Calculated properties

* tetragonal LaPtRhGe₂ in P4/nmm: PBEsol+DMFT electronic heat capacity coefficient 5.490 mJ/(mol K²)
* tetragonal FeAl₂O₄ (iron aluminate) in I4₁/amd: harmonic phonons in HSE06 (with PBEsol+U's Born charges) vibrational entropy at 298 K (HSE06) 95.2 J/(mol K), HSE06 harmonic constant-volume heat capacity CV at 298 K 119.7 J/(mol K), first phononic band gap edge ratio ω_top/ω_bottom from HSE06 (1 when there is no gap) 1, HSE06 highest zone-center phonon frequency without the non-analytical correction 786 1/cm, HSE06 imaginary soft-mode frequency (most negative value, 0 if none) 0 1/cm, HSE06 frequency of the softest zone-centre optic mode (negative when imaginary) 177 1/cm; vs experiment: FeAl2O4 (Fd-3m): heat capacity = 29.53 cal/(mol K) (298 K); FeAl2O4 (spinel): standard entropy = 113.9 J/(mol K) (298 K, normal spinel, includes magnetic entropy)
* orthorhombic Sc₅Hf₅Sn₆ in Amm2: r2SCAN distance to the convex hull 29 meV per atom, cohesive energy 5.03 eV atom⁻¹, electronic DOS g(EF) 0.49 per eV per atom, γ_band 18.4 mJ/(mol K²), density 8.56 g cm⁻³, DFT+SOC formation energy -0.564 eV atom⁻¹
* trigonal AgScSe₂ in P3̄m1: r2SCAN entropy of lattice vibrations at 50 K 27.2 J/(mol K), entropy of lattice vibrations at 100 K 67.6 J/(mol K), entropy of lattice vibrations at 200 K 125.6 J/(mol K), entropy of lattice vibrations at 298 K 163.2 J/(mol K), entropy of lattice vibrations at 600 K 231.6 J/(mol K), entropy of lattice vibrations at 1000 K 282.0 J/(mol K)
* hexagonal Nb₃Co₂Ga₃ in P6̄2m: PBEsol+DMFT electronic heat capacity coefficient 29.680 mJ/(mol K²)
* monoclinic CrRh₂Te₄ in C2/m: r2SCAN distance to the convex hull 12 meV per atom, cohesive energy 3.78 eV atom⁻¹, electronic DOS g(EF) 0.33 per eV per atom, γ_band 5.46 mJ/(mol K²), density 7.80 g cm⁻³, DFT+SOC formation energy -0.419 eV atom⁻¹
* monoclinic Ag₅Zn₂Al₅ in C2/m: r2SCAN distance to the convex hull 47 meV per atom, cohesive energy 2.93 eV atom⁻¹, electronic DOS g(EF) 0.27 per eV per atom, γ_band 7.6 mJ/(mol K²), density 6.93 g cm⁻³
* cubic Ti₃Mo in Fm3̄m: r2SCAN distance to the convex hull 57 meV per atom, cohesive energy 4.93 eV atom⁻¹, electronic DOS g(EF) 1.28 per eV per atom, γ_band 12.08 mJ/(mol K²), density 6.01 g cm⁻³; vs experiment: Ti0.75Mo0.25 (alloy, Im-3m): Sommerfeld coefficient = 7 mJ/(mol K²) (quenched, nominal composition, low-temperature specific heat)
* glassy As₀.₂₉Ge₀.₂₈Te₀.₂₃Se₀.₂: r2SCAN+rVV10 (remark: a learned potential made the glass) phonon contribution to the entropy at 300 K 4.97 k_B per atom, E_ZPE 25.8 meV per atom
* tetragonal TaMo₂ in I4/mmm: r2SCAN distance to the convex hull 0.0 meV per atom, cohesive energy 6.59 eV atom⁻¹, electronic DOS g(EF) 0.37 per eV per atom, γ_band 2.61 mJ/(mol K²), density 12.64 g cm⁻³, DFT+SOC formation energy -0.187 eV atom⁻¹
* cubic Zr₂Ir₆B in Fm3̄m: r2SCAN distance to the convex hull 0.0 meV per atom, cohesive energy 7.59 eV atom⁻¹, electronic DOS g(EF) 0.36 per eV per atom, γ_band 7.56 mJ/(mol K²), density 17.01 g cm⁻³, DFT+SOC formation energy -0.858 eV atom⁻¹
* orthorhombic TaRuS₄ in Pmn2₁: r2SCAN+rVV10 distance to the convex hull 85 meV per atom, cohesive energy 5.45 eV atom⁻¹, electronic DOS g(EF) 0.18 per eV per atom, γ_band 2.52 mJ/(mol K²), density 6.00 g cm⁻³, DFT+SOC formation energy -0.887 eV atom⁻¹